ScSbSe (space group No. 129), single arsenic impurity atom / r²SCAN (remark: it replaces Se) / solution energy at the solubility limit -0.16 eV / volume change -0.7 Å³ per solute atom
δ-SnAu (space group No. 194), single titanium impurity atom / r²SCAN (remark: it replaces Au) / solution energy at the solubility limit 0.86 eV / volume change -3.3 Å³ per solute atom
niobium boride (Nb₃B₂) (space group No. 127), single silicon impurity atom / r²SCAN (remark: it replaces B) / solution energy at the solubility limit 0.88 eV / volume change 8.4 Å³ per solute atom
Y-Mg-Ag compound YMgAg (space group No. 189), single gallium impurity atom / r²SCAN (remark: it replaces Ag) / solution energy at the solubility limit 0.12 eV / volume change -2.6 Å³ per solute atom
WC-type molybdenum mononitride (space group No. 187), dilute substitutional Ba on the Mo site / r²SCAN / solution energy at the solubility limit 5.80 eV / volume change 17.2 Å³ per solute atom
C54 titanium digermanide (space group No. 70), single platinum impurity atom / r²SCAN (remark: it replaces Ge) / solution energy at the solubility limit 1.65 eV / volume change 3.5 Å³ per solute atom
YCuAl (space group P-62m), dilute Sn solute / r²SCAN (remark: it replaces Al) / solution energy at the solubility limit 0.47 eV / volume change 5.2 Å³ per solute atom
Ca3Rh8B6 (space group Fmmm), dilute Si solute / r²SCAN (remark: it replaces B) / solution energy at the solubility limit 0.69 eV / volume change 8.3 Å³ per solute atom
3R-niobium(IV) selenide (space group No. 160), single iridium impurity atom / r²SCAN+rVV10 (remark: it replaces Nb) / solution energy at the solubility limit 0.11 eV / volume change -7.6 Å³ per solute atom
D023 MnPd3 (space group I4/mmm), dilute Al solute / r²SCAN (remark: it replaces Mn) / solution energy at the solubility limit 0.15 eV / volume change -1.4 Å³ per solute atom
Co7NiSi16 (space group Fm-3m), dilute Ta solute / r²SCAN (remark: it replaces Si) / solution energy at the solubility limit 1.42 eV / volume change 9.0 Å³ per solute atom
rocksalt titanium monocarbide, dilute substitutional O on the C site / r²SCAN / solution energy at the solubility limit -0.30 eV / volume change -0.8 Å³ per solute atom
D019 GaMn₃ (space group No. 194), single tungsten impurity atom / r²SCAN (remark: it replaces Mn) / solution energy at the solubility limit 0.59 eV / volume change 0.2 Å³ per solute atom / magnetic moment of the solute atom -0.9 μB
titanium nickel antimonide (Ti₅NiSb₃) (space group No. 193), single copper impurity atom / r²SCAN (remark: it replaces Ni) / solution energy at the solubility limit 0.01 eV / volume change 1.5 Å³ per solute atom
NbVP (space group Pnma), dilute O solute on P's site / r²SCAN / solution energy at the solubility limit 2.30 eV / volume change -2.5 Å³ per solute atom
scandium titanium nitride (ScTi₂N₃) (space group No. 71), single tin impurity atom / r²SCAN (remark: it replaces Ti) / solution energy at the solubility limit 3.39 eV / volume change 6.8 Å³ per solute atom